Simulation summary

According to DFT (r2SCAN), Sn2LiNa3O6 [No. 12] has a nearest-neighbour Sn–O distance of 2.09 Å, a nearest-neighbour Li–O distance of 2.22 Å and a nearest-neighbour Na–O distance of 2.31 Å.
According to DFT (r2SCAN), Rh2MgP [No. 63] has a mean interband ε″ (800–2500 nm) of 27.
According to DFT (r2SCAN), Se-Ge-Sn glass (34 at.% Ge and 13 at.% Sn, balance Se) (remark: a learned potential made the glass) has a static dielectric constant of 24.243.
According to DFT (PBEsol), Al6NiFe5 [No. 65] has an enthalpy of formation of -0.42 eV per atom.
At the hybrid DFT (HSE06) level, Cu5Ge [No. 65] shows an electronic density of states near the Fermi level (within about 0.4 eV) of 0.246 states/eV per atom.
At the DFT (r2SCAN) level, GaZn2Ca2 [No. 15] shows an abs(C_Q) for Zn of 7.70 MHz, a highest Zn NQR frequency of 2.18 MHz, an electric field gradient (EFG) V_zz at gallium nuclei of -2.18 ×10²¹ V/m², a η of the EFG at Ga of 0.44, an abs(C_Q) for Ga of 8.99 MHz and a highest Ga NQR frequency of 4.64 MHz.
According to DFT (r2SCAN), CoNiGa3 [P2/m] has a magnetization M of 0.04 μB per atom.
According to DFT (r2SCAN), LaZnZr2N4 [Cmcm] has a light transmittance τ_v of a 10 nm layer of 74 %, a width of the hyperbolic frequency range of 1.02 eV and a mean interband ε″ (800–2500 nm) of 5.0.
According to r²SCAN with HSE06 band edges, a scandium vacancy in AlScN2 [No. 26] has a transition level ε(+3/+2) measured from the VBM of 0.86 eV, a transition level ε(+3/+2) measured down from the CBM of 3.36 eV, a transition level ε(−1/−2) measured from the VBM of 1.65 eV, a transition level ε(−1/−2) measured down from the CBM of 2.57 eV, a transition level ε(−2/−3) measured from the VBM of 2.07 eV and a transition level ε(−2/−3) measured down from the CBM of 2.16 eV.
At the DFT (LDA) level, La2NiP [Cmcm] shows an incompressibility of 61 GPa.
According to r²SCAN+rVV10 with HSE06 band edges, Te vacancy in Nb3TeI7 [P3m1] (in equilibrium with the phases into which the crystal would decompose) has an E_form at the VBM (q = +1) of 2.11 eV, an E_form at the VBM (q = 0) of 2.47 eV and an E_form at the VBM (q = -1) of 3.54 eV.
At the DFT (r2SCAN) level, Sc2AuSn [P21/m] shows a density of states at the Fermi level with spin-orbit coupling of 0.72 per eV per atom.